First-principles data

Q: What does r²SCAN give for PRu2Sb3 (Pm)?
A: The average on-site IFC (Ru) is 236 N/m, the average on-site IFC (Sb) is 189 N/m and the average on-site IFC (P) is 165 N/m.

Q: What does r²SCAN give for AgAl2CuS4 (I-42m)?
A: The average on-site IFC (Ag) is 59 N/m, the average on-site IFC (Cu) is 59 N/m, the average on-site IFC (Al) is 189 N/m and the average on-site IFC (S) is 162 N/m.

Task: estimate the r²SCAN+U result for As2CaFeO10Zn (P-1).
Answer: average on-site IFC (Ca) 93 N/m, average on-site IFC (Zn) 148 N/m, average on-site IFC (Fe) 239 N/m, average on-site IFC (As) 767 N/m and average on-site IFC (O) 267 N/m

Q: What does r²SCAN give for GaIrO5Sr (C2/c)?
A: The average on-site IFC (Sr) is 127 N/m, the average on-site IFC (Ga) is 335 N/m, the average on-site IFC (Ir) is 658 N/m and the average on-site IFC (O) is 229 N/m.